DFT results

Compound, Theory, Remark, Result
orthorhombic CaCl2(010) on cubic GaAs(100), r²SCAN+rVV10, -, interfacial work of separation 0.366 J/m2; shortest distance across the interface 2.55 Å; interface dipole (ID) 0.555 eV
antifluorite Rh2P(111) on monoclinic TaSe3(001), r²SCAN+rVV10, -, interfacial work of separation 1.28 J/m2; shortest distance across the interface 2.46 Å; work function of Rh2P minus that of TaSe3 -0.84 eV
tetragonal Cu2HgSiTe4(001) on hexagonal MoTe2(0001), r²SCAN+rVV10, -, interfacial work of separation 0.337 J/m2; shortest distance across the interface 2.63 Å; interface dipole (ID) 0.347 eV
cubic Nb3Al2C(110) on tetragonal YSi2(001), r²SCAN+rVV10, -, interfacial work of separation 3.07 J/m2; shortest distance across the interface 2.36 Å; work function of Nb3Al2C minus that of YSi2 -0.61 eV
Os(0001) on Mo2N(101) (anti-anatase structure), r²SCAN+rVV10, -, interfacial work of separation 4.32 J/m2; work of adhesion (lesser of the work of separation and twice the metal surface energy) 4.32 J/m2; contact angle (CA) 79.4 deg; interfacial distance 1.92 Å
tetragonal Bi2O2Se(103) on M-LiTa3O8(11-1), r²SCAN+rVV10, -, interfacial work of separation 1.27 J/m2; shortest distance across the interface 1.89 Å; interface dipole (ID) -1.42 eV
rhombohedral La4Ti3O12(10-14) on orthorhombic Ta3N5(110), r²SCAN+rVV10, -, interfacial work of separation 1.68 J/m2; shortest distance across the interface 2.01 Å; interface dipole (ID) -1.56 eV
hexagonal Ta4AlC3(0001) on trigonal SnS2(0001), r²SCAN+rVV10, this method failed a lab check: work of separation, interfacial work of separation 3.20 J/m2
hexagonal MoSe2(0001) on hexagonal BN(0001), r²SCAN+rVV10, -, interfacial work of separation 0.35 J/m2; shortest distance across the interface 3.48 Å; interface dipole (ID) 0.24 eV
CsCl-type ThTe(110) on cubic CsPbF3(110), r²SCAN+rVV10, this method failed a lab check: work of separation, interfacial work of separation 1.30 J/m2
hexagonal ZnO(0001)A on orthorhombic SrZnO2(001), r²SCAN+rVV10, -, interfacial work of separation 2.16 J/m2; shortest distance across the interface 1.93 Å; interface dipole (ID) 0.247 eV
tetragonal Nb21S8(100) on cubic LaH2(111), r²SCAN+rVV10, -, interfacial work of separation 1.92 J/m2; shortest distance across the interface 1.93 Å; work function of Nb21S8 minus that of LaH2 1.39 eV
rhombohedral PdCoO2(01-12) on hexagonal Cr2AlC(10-10), r²SCAN+rVV10, -, interfacial work of separation 2.49 J/m2; shortest distance across the interface 1.89 Å; work function of PdCoO2 minus that of Cr2AlC 0.59 eV
cubic BaSnO3(110) on rhombohedral BaGeF6(01-12), r²SCAN+rVV10, -, interfacial work of separation 0.78 J/m2; shortest distance across the interface 2.20 Å; interface dipole (ID) 0.14 eV
tetragonal BaTiO3(110) on cubic AlAs(110), r²SCAN+rVV10, -, interfacial work of separation 1.64 J/m2; shortest distance across the interface 1.81 Å; interface dipole (ID) -2.07 eV
Pm-3m LaCd(110) on Pm-3m SrHg(110), r²SCAN+rVV10, -, interfacial work of separation 1.69 J/m2; shortest distance across the interface 3.30 Å; work function of LaCd minus that of SrHg 0.460 eV
Fm-3m CoSi2(111) on P-3m1 BaMg2P2(0001), r²SCAN+rVV10, this method failed a lab check: work of separation, interfacial work of separation 1.43 J/m2
cubic KZnF3(100) on cubic PbTiO3(100), r²SCAN+rVV10, -, interfacial work of separation 1.62 J/m2; shortest distance across the interface 2.08 Å; interface dipole (ID) -1.96 eV
monoclinic Cu2SiS3(010) on rhombohedral GeSb2Te4(0001), r²SCAN+rVV10, -, interfacial work of separation 0.250 J/m2; shortest distance across the interface 2.72 Å; interface dipole (ID) 0.682 eV
cubic TiW(100) [bcc (100)] on orthorhombic AuSn4(010), r²SCAN+rVV10, -, interfacial work of separation 2.86 J/m2; shortest distance across the interface 2.68 Å; work function of TiW minus that of AuSn4 -0.638 eV
cubic Cu3TaSe4(110) on tetragonal CuGaSe2(110), r²SCAN+rVV10, -, interfacial work of separation 0.652 J/m2; shortest distance across the interface 2.31 Å; interface dipole (ID) -0.188 eV
P63/mcm Zr5Ge3(0001) on P63/mmc WS2(0001), r²SCAN+rVV10, this method failed a lab check: work of separation, interfacial work of separation 1.13 J/m2
tetragonal ZnF2(110) on monoclinic TaON(11-1), r²SCAN+rVV10, -, interfacial work of separation 1.85 J/m2; shortest distance across the interface 1.96 Å; interface dipole (ID) 0.477 eV
interface between Nb(110) and Al-ended Ti2AlC(0001), r²SCAN+rVV10, -, interfacial work of separation 3.92 J/m2; work of adhesion (lesser of the work of separation and twice the metal surface energy) 3.92 J/m2; contact angle (CA) 54.5 deg; interfacial distance 2.25 Å